{"formula": "tetragonal zirconium niobium nickel germanide ZrNbNi₂Ge₄", "sg": "No. 99", "xc": "r2SCAN", "absolute value of eQV_zz/h at the niobium nucleus [MHz]": 35.6, "max. NQR freq. (Nb) [MHz]": 5.94, "electric field gradient Vzz at Ni [×10²¹ V/m²]": 0.82, "(Vxx − Vyy)/Vzz at the Ni site": 0.97, "absolute value of eQV_zz/h at the nickel nucleus [MHz]": 3.20, "max. NQR freq. (Ni) [MHz]": 1.83}
{"formula": "hexagonal silver fluoride AgF₃", "sg": "No. 178", "xc": "r2SCAN", "cohesive energy of the solid [eV/atom]": 2.53, "crystallographic density Dx [g cm⁻³]": 4.86}
{"formula": "hexagonal Ti-Ga-Al compound Ti₆Ga₂Al", "sg": "No. 189", "xc": "r2SCAN", "average volume per atom [Å³/atom]": 16.8}
{"formula": "tetragonal Au-Cu compound AuCu(001) surface", "sg": "No. 141", "case": "d_slab = 12.0 Å", "xc": "HSE06", "calculated energy gap [eV]": 0.00}
{"formula": "tetragonal Lu₂O₇Si₂", "sg": "No. 96", "xc": "r2SCAN", "static dielectric constant κ": 9.4}
{"formula": "non-crystalline SiO₀.₃₄₈N₁.₁₀₁", "xc": "r2SCAN+rVV10", "remark": "a learned potential made the glass", "average BEC of N [e]": -2.35, "average BEC of O [e]": -1.98, "average BEC of Si [e]": 3.28}
{"formula": "tetragonal CsN₃", "xc": "HSE06+BSE", "electron–hole binding energy of the lowest direct excitonic state [eV]": 3.048, "optical gap (lowest bright exciton) [eV]": 4.635}
{"formula": "triclinic copper manganese fluoride CuMnF₆", "sg": "No. 2", "xc": "r2SCAN+U", "average volume per atom [Å³/atom]": 11.5}
{"formula": "monoclinic copper niobium oxide CuNbO₃", "sg": "No. 12", "case": "Nbᵢ", "xc": "HSE06", "remark": "further charges may be stable", "E(5+/4+) - E_VBM [eV]": 0.30, "E_CBM - E(5+/4+) [eV]": 1.90, "E(4+/3+) - E_VBM [eV]": 0.81, "E_CBM - E(4+/3+) [eV]": 1.39, "E(3+/2+) - E_VBM [eV]": 1.13, "E_CBM - E(3+/2+) [eV]": 1.08}
{"formula": "monoclinic rubidium lithium thallium iodide RbLiTlI₃", "sg": "No. 11", "xc": "r2SCAN+rVV10", "formation enthalpy [eV/atom]": -1.24}
{"formula": "cubic Sr-Fe-Al compound SrFeAl₃", "sg": "No. 221", "xc": "r2SCAN", "imaginary part of the interband dielectric function at 0.5 eV": 12, "imaginary part of the interband dielectric function at 0.75 eV": 9.0, "imaginary part of the interband dielectric function at 1 eV": 6.6, "imaginary part of the interband dielectric function at 1.25 eV": 6.1, "imaginary part of the interband dielectric function at 1.5 eV": 7.7, "imaginary part of the interband dielectric function at 2 eV": 14}
{"formula": "trigonal calcium platinum vanadium oxide CaPtV₂O₈", "sg": "No. 164", "xc": "r2SCAN", "mh (∥ ab) [m_e]": 1.9, "mh* (∥ c) [m_e]": 2.9}